{"compound": "TiAlB metallic glass (atomic ratio Ti:Al:B = 69:25:6)", "method": "r2SCAN", "remark": "a learned potential made the glass; some cells are partly ordered", "cv (harmonic, 500 K) [J g⁻¹ K⁻¹]": 0.590, "cv (harmonic, 600 K) [J g⁻¹ K⁻¹]": 0.598}
{"compound": "amorphous C38Si37H25 at 1.793 g/cm³", "method": "r2SCAN+rVV10", "remark": "a learned potential made the glass", "cv (harmonic, 100 K) [J g⁻¹ K⁻¹]": 0.188, "cv (harmonic, 150 K) [J g⁻¹ K⁻¹]": 0.362, "cv (harmonic, 200 K) [J g⁻¹ K⁻¹]": 0.535, "cv (harmonic, 250 K) [J g⁻¹ K⁻¹]": 0.694, "cv (harmonic, 300 K) [J g⁻¹ K⁻¹]": 0.830, "cv (harmonic, 400 K) [J g⁻¹ K⁻¹]": 1.03}